Computed values

## YGaI (P-3m1)
r²SCAN+rVV10 results
magnetic moment: 0.00 μB/formula unit

## Cs2CrClBr5 (I4mm)
AM05 results
remark: another spin order may be lower
magnetic moment: 2.26 μB/formula unit

## Zr2Sn4Ta2O13 (P1)
DFT-r2SCAN results
magnetic moment: 0.00 μB/formula unit

## TiNbMn2 (P4/mmm)
DFT-PBEsol results
magnetic moment: 0.35 μB/formula unit

## CdZn3O4 (P-43m)
r²SCAN+rVV10 results
magnetic moment: 0.00 μB/formula unit

## NaBa2Al2H11 (I4/mmm)
DFT-r2SCAN results
magnetic moment: 0.00 μB/formula unit

## Pa3NbS4 (Pm-3m)
DFT-r2SCAN results
magnetic moment: 1.41 μB/formula unit

## Rb3BiPu2O9 (P3m1)
DFT-r2SCAN results
magnetic moment: 2.00 μB/formula unit

## Zr3CrAl2C2 (P3m1)
AM05 results
remark: another spin order may be lower
magnetic moment: 1.00 μB/formula unit

## TiFeCoGe (R-3m)
DFT-r2SCAN results
magnetic moment: 0.00 μB/formula unit

## TiV3O9 (C2/c)
DFT-r2SCAN results
magnetic moment: 1.00 μB/formula unit

## AgCuF6 (R-3)
AM05 results
remark: doubtful: a missing or small moment may come from starting with too little spin, or none
magnetic moment: 0.00 μB/formula unit